DFT results

intermetallic Zr₂TiFe₃ (space group R-3m)
functional: r²SCAN
remark: doubtful
calculated electronic band gap: 0.00 eV

intermetallic ScZrGa (space group I4mm)
functional: r²SCAN
reflectivity (450 nm): 49 %
reflectivity (550 nm): 57 %
reflectivity (633 nm): 56 %
reflectivity (650 nm): 59 %

YbBr2 (space group Pbcn)
functional: r2SCAN+rVV10
Yb phonon band center: 80 cm⁻¹
Br phonon band center: 99 cm⁻¹

intermetallic Sc₂ZrZn₉ (space group R-3m)
functional: r²SCAN
Bader volume averaged over Sc sites: 12.2 Å³
Bader volume averaged over Zr sites: 17.7 Å³
Bader volume averaged over Zn sites: 16.6 Å³

Na2GeN2 (space group I4/mmm)
functional: r²SCAN
frequency of the lowest Γ-point optical mode (negative values denote imaginary frequencies): 103.5 cm⁻¹

SbSeS₅ (space group P1)
functional: r2SCAN+rVV10
Pugh's ratio B/G: 1.99
P-wave velocity VP: 2.26 km s⁻¹
speed of sound (transverse waves): 1.24 km s⁻¹
vm: 1.38 km s⁻¹
Debye characteristic temperature: 135 K
κ_min: 0.28 W m-1 K-1

AgPS (space group Pnma)
functional: r2SCAN + spin-orbit coupling
remark: The undoped crystal's own electrons and holes change the coefficient by 10 μV/K or more up to 10¹⁹ per cm³ at 600 K and up to 10²⁰ at 900 K, and the second set's often at heavier doping and lower temperature too. Those values, of which some even have their sign reversed, hang on the gap, and on giving electrons and holes the same relaxation time. r2SCAN usually makes a gap too narrow. HSE06 gives these bands a gap of 0.89 eV
undoped conductivity σ along lattice vector a divided by scattering time τ at 300 K: 0.00082 ×10¹⁸ per Ω m s
undoped conductivity σ along lattice vector a divided by scattering time τ at 600 K: 0.063 ×10¹⁸ per Ω m s
undoped conductivity σ along lattice vector a divided by scattering time τ at 900 K: 0.31 ×10¹⁸ per Ω m s
intrinsic σ/τ along b at 300 K: 0.011 ×10¹⁸ per Ω m s
intrinsic σ/τ along b at 600 K: 0.88 ×10¹⁸ per Ω m s
intrinsic σ/τ along b at 900 K: 4.6 ×10¹⁸ per Ω m s

a-Ge₄₄In₁₁Se₂₇Te₁₈
functional: r2SCAN+rVV10
remark: a learned potential made the glass
mass density ρm: 5.318 g/cc
tensile modulus: 34.862 GPa
mean coordination number (MCN): 3.260
bond length (mean): 2.622 angstrom
formation energy relative to the pure elements: -0.108 eV atom⁻¹